crystal  space group  method  remark  result
CsHoW2O8  No. 164  DFT-r2SCAN  4f levels left out  hull distance 14 meV/atom; calculated density 5.14 g/cc; formation energy per atom including spin-orbit coupling -2.729 eV per atom
amorphous 85.1HfO2–14.9Sc2O3 (mol%)  -  r2SCAN+rVV10  a learned potential made the glass  mass density (ρ) 8.17 g/cc